Calculated properties

Q: What does vdW-DF-cx give for antiperovskite La3AlN (space group Pm-3m)?
A: The conventional cell volume is 130.3 Å³ and the number of formula units Z is 1.

Task: estimate the DFT-r2SCAN result for KPbSeI (space group R3m).
Answer: conventional cell volume (hexagonal axes, 12 atoms) 432.9 Å³

Q: What does PET-OMAD-S (machine-learned potential) give for GeSi2 (space group I-4m2)?
A: The conventional cell volume (12 atoms) is 249.5 Å³.

Q: What does DFT-r2SCAN give for tetragonal MnAu (space group P4/mmm)?
A: The conventional cell volume (Z = 1) is 32.90 Å³.

Q: What does r2SCAN+rVV10 give for rhombohedral perovskite LaCuO₃?
A: The conventional cell volume (hexagonal axes, Z = 6) is 340.8 Å³.

Q: What does DFT-r2SCAN give for Ti2NbRu (space group P4/mmm)?
A: The conventional cell volume (Z = 1) is 63.80 Å³ and the volume per atom is 15.95 Å³.

Task: estimate the r2SCANh result for tetragonal Mg₇BeAl₁₆Ge₈N₃₂ (space group I4̄2m).
Answer: conventional cell volume 1384 Å³, number of formula units Z 2 and volume per atom 10.81 Å³

Task: estimate the DFT-r2SCAN result for orthorhombic Y₂Hg (space group Pnma).
Answer: conventional cell volume (Z = 4) 332.2 Å³

Task: estimate the DFT-PBE result for monoclinic TiSiN₂O (space group Cm).
Answer: conventional cell volume (Z = 4) 266.6 Å³

Task: estimate the DFT-r2SCAN result for tetragonal Ni₃Cu₂Be₄Zn₂ (space group I4/mmm).
Answer: conventional cell volume (22 atoms) 219.6 Å³

Q: What does DFT-r2SCAN give for orthorhombic NbMo₂Rh (space group Ama2)?
A: The conventional cell volume is 252.9 Å³ and the number of atoms in the cell is 16.

Q: What does DFT-PBE give for rhombohedral Mo₄Ge₃Sn (space group R3m)?
A: The conventional cell volume (hexagonal axes) is 430.8 Å³ and the number of formula units Z is 3.

Task: estimate the HSE12s result for Mg2Sc6O (space group Fm-3m).
Answer: conventional cell volume (Z = 4) 757.4 Å³ and volume per atom 21.04 Å³

Q: What does PET-OMat-S (machine-learned potential) give for Rb2KBiF6 (space group Fm-3m)?
A: The conventional cell volume (Z = 4) is 897.7 Å³.

Q: What does PET-OMAD-S (machine-learned potential) give for BaSr3Zr4O12 (space group P-42m)?
A: The conventional cell volume is 278.5 Å³, the number of atoms in the cell is 20 and the volume per atom is 13.92 Å³.

Task: estimate the PBE+D3 result for cubic Te (space group Pm3̄m).
Answer: conventional cell volume 31.86 Å³ and number of atoms in the cell 1

Q: What does rev-vdW-DF2 give for monoclinic Ge₂BiSb₃Te₈ (space group Pm)?
A: The conventional cell volume (Z = 1) is 441.9 Å³.

Q: What does DFT-r2SCAN give for rocksalt KI?
A: The conventional cell volume (Z = 4) is 356.8 Å³.

Q: What does DFT-PBE give for monoclinic GaAlSb₂ (space group Cm)?
A: The conventional cell volume is 482.1 Å³, the number of formula units Z is 4 and the volume per atom is 30.13 Å³.

Task: estimate the r2SCAN+rVV10 result for monoclinic Rb₃Sc₂PuS₆ (space group C2/m).
Answer: conventional cell volume 610.8 Å³ and number of atoms in the cell 24

Task: estimate the DFT-r2SCAN result for orthorhombic PdCr₂O₆ (space group Cmmm).
Answer: conventional cell volume 351.7 Å³, number of formula units Z 4 and volume per atom 9.770 Å³

Q: What does DFT-r2SCAN give for Ba2CuSe3 (space group P4/mmm)?
A: The conventional cell volume (Z = 4) is 716.2 Å³.

Task: estimate the DFT-PBE result for cubic ordered Si₀.₁₂₅Ge₀.₈₇₅ (space group P4̄3m).
Answer: conventional cell volume 187.7 Å³ and number of atoms in the cell 8

Q: What does DFT-r2SCAN give for tetragonal MgTi₂O₄ (space group P4₁2₁2)?
A: The conventional cell volume is 305.2 Å³ and the number of atoms in the cell is 28.

Task: estimate the Buckingham (force field) result for orthorhombic TiO₂ (space group Pnma).
Answer: conventional cell volume 205.2 Å³ and number of formula units Z 4

Task: estimate the TPSS result for face-centered cubic Nb.
Answer: conventional cell volume (4 atoms) 73.88 Å³

Q: What does MACE-MPA-0 (machine-learned potential) give for BaAgO2 (space group P4/mmm)?
A: The conventional cell volume is 70.32 Å³ and the number of atoms in the cell is 4.

Task: estimate the PET-MAD-S 1.6+D3(BJ) (machine-learned potential) result for rhombohedral Sr₂CuO₂F (space group R3̄m).
Answer: conventional cell volume (hexagonal axes, 18 atoms) 326.0 Å³

Q: What does DFT-r2SCAN give for CaAlBO4 (space group P1)?
A: The conventional cell volume is 302.4 Å³ and the number of formula units Z is 4.

Task: estimate the DFT-r2SCAN result for Zr2Fe3Co (space group R-3m).
Answer: conventional cell volume (hexagonal axes, 18 atoms) 266.0 Å³

Q: What does HSE06+D3 give for fcc Ca (space group Fm-3m)?
A: The conventional cell volume is 163.7 Å³ and the number of atoms in the cell is 4.

Q: What does PET-OMat-S (machine-learned potential) give for monoclinic Pb₃Sn₂Se₄S (space group Cm)?
A: The conventional cell volume (Z = 2) is 573.4 Å³.